Calculated properties

Compound; Space group; Functional; Result
V2Ga5; P4/mbm; r2SCAN; "V 3d electron count per atom (filled states) 4.0; occupied V 3d band centre relative to EF -1.93 eV; Ga 4s electron count per atom (filled states) 1.0; occupied Ga 4s band centre relative to EF -6.84 eV; Ga 4p electron count per atom (filled states) 2.2; occupied Ga 4p band centre relative to EF -3.90 eV"
MnP4O12; C2/c; r2SCAN+U; "Mn 3d electron count per atom (filled states) 4.7; centroid of the occupied Mn 3d PDOS (E_VBM = 0) -5.04 eV; P 3p electron count per atom (filled states) 1.1; centroid of the occupied P 3p PDOS (E_VBM = 0) -6.30 eV; O 2p electron count per atom (filled states) 4.9; centroid of the occupied O 2p PDOS (E_VBM = 0) -3.81 eV"
CsBaCuBr4; P21/m; r2SCAN+rVV10; "Cs 5p electron count per atom (filled states) 6.0; centroid of the occupied Cs 5p PDOS (E_VBM = 0) -8.23 eV; Ba 5p electron count per atom (filled states) 6.0; centroid of the occupied Ba 5p PDOS (E_VBM = 0) -12.95 eV; Cu 3d electron count per atom (filled states) 9.9; centroid of the occupied Cu 3d PDOS (E_VBM = 0) -0.73 eV"
Nb2WSeS5; Cm; r2SCAN+rVV10; "Nb 4d electron count per atom (filled states) 4.1; W 5d electron count per atom (filled states) 4.8; Se 4p electron count per atom (filled states) 4.2; occupied Se 4p band centre relative to EF -2.72 eV; S 3p electron count per atom (filled states) 4.4; occupied S 3p band centre relative to EF -3.17 eV"
La2Rh2In3; C2/m; r2SCAN; "La 5d electron count per atom (filled states) 2.1; occupied La 5d band centre relative to EF -2.35 eV; La 4f electron count per atom (filled states) 0.2; occupied La 4f band centre relative to EF -1.66 eV; Rh 4d electron count per atom (filled states) 8.4; occupied Rh 4d band centre relative to EF -2.30 eV"
Ti4SbAsN2; P-6m2; r2SCAN; "As 4s electron count per atom (filled states) 1.6; occupied As 4s band centre relative to EF -11.54 eV; As 4p electron count per atom (filled states) 3.7; occupied As 4p band centre relative to EF -3.52 eV; N 2p electron count per atom (filled states) 4.2; occupied N 2p band centre relative to EF -5.40 eV"
K2IrBr6; Fm-3m; r2SCAN+rVV10; "K 3p electron count per atom (filled states) 6.0; occupied K 3p band centre relative to EF -12.73 eV; Ir 5d electron count per atom (filled states) 7.4; occupied Ir 5d band centre relative to EF -2.80 eV; Br 4p electron count per atom (filled states) 5.4; occupied Br 4p band centre relative to EF -2.17 eV"
ZnRuO4; P2/c; r2SCAN; "Zn 3d electron count per atom (filled states) 9.9; centroid of the occupied Zn 3d PDOS (E_VBM = 0) -5.33 eV; Ru 4d electron count per atom (filled states) 5.4; centroid of the occupied Ru 4d PDOS (E_VBM = 0) -4.93 eV; O 2p electron count per atom (filled states) 4.9; centroid of the occupied O 2p PDOS (E_VBM = 0) -3.82 eV"
Li2TaVS4; P-6m2; r2SCAN; "Ta 5d electron count per atom (filled states) 4.0; V 3d electron count per atom (filled states) 3.8; occupied V 3d band centre relative to EF -2.70 eV; S 3p electron count per atom (filled states) 4.7; occupied S 3p band centre relative to EF -4.44 eV"
ThIrSi3; I4mm; r2SCAN; "Si 3p electron count per atom (filled states) 2.6; occupied Si 3p band centre relative to EF -4.40 eV"
CaLaAgIn; F-43m; r2SCAN; "In 5s electron count per atom (filled states) 1.4; occupied In 5s band centre relative to EF -5.30 eV; In 5p electron count per atom (filled states) 2.7; occupied In 5p band centre relative to EF -1.19 eV"
V3MnRu2; P4/mmm; r2SCAN; "V 3d electron count per atom (filled states) 3.8; occupied V 3d band centre relative to EF -2.53 eV; Mn 3d electron count per atom (filled states) 5.8; occupied Mn 3d band centre relative to EF -2.67 eV; Ru 4d electron count per atom (filled states) 7.3; occupied Ru 4d band centre relative to EF -3.51 eV"
LiCePo2; R-3m; r2SCAN+rVV10; "Ce 5d electron count per atom (filled states) 1.8; centroid of the occupied Ce 5d PDOS (E_VBM = 0) -2.37 eV; Ce 4f electron count per atom (filled states) 1.2; centroid of the occupied Ce 4f PDOS (E_VBM = 0) -0.13 eV; Po 6p electron count per atom (filled states) 4.7; centroid of the occupied Po 6p PDOS (E_VBM = 0) -2.02 eV"
Y3ScAl8; R3m; r2SCAN; "Y 4d electron count per atom (filled states) 2.2; occupied Y 4d band centre relative to EF -1.85 eV; Sc 3d electron count per atom (filled states) 1.8; occupied Sc 3d band centre relative to EF -1.32 eV; Al 3p electron count per atom (filled states) 2.3; occupied Al 3p band centre relative to EF -3.14 eV"
Mg2Cu2Ga; Immm; r2SCAN; "Cu 3d electron count per atom (filled states) 9.8; occupied Cu 3d band centre relative to EF -3.47 eV; Ga 4s electron count per atom (filled states) 1.5; occupied Ga 4s band centre relative to EF -6.69 eV; Ga 4p electron count per atom (filled states) 3.4; occupied Ga 4p band centre relative to EF -3.12 eV"
Pb2SnGeS5; Cmc21; r2SCAN+rVV10; "Ge 4s electron count per atom (filled states) 1.3; occupied Ge 4s band centre relative to EF -10.55 eV; Ge 4p electron count per atom (filled states) 2.2; S 3p electron count per atom (filled states) 4.6; occupied S 3p band centre relative to EF -3.03 eV"